Simulation summary

CuKCl₂ in R3̄m, No. 166 by r²SCAN -> mean atomic volume 35.3 Å^3/atom
Fe3Ni4Pt4 in Immm by r2SCAN+SOC -> magnetocrystalline anisotropy constant 5.13 MJ/m³, magneto-crystalline anisotropy energy E_MCA 0.65 meV per magnetic atom, magnetocrystalline anisotropy field μ₀H_A 11 T, κ (magnetic hardness) 2.19, theoretical maximum energy product 268 kJ/m³, spin magnetisation 1.16 T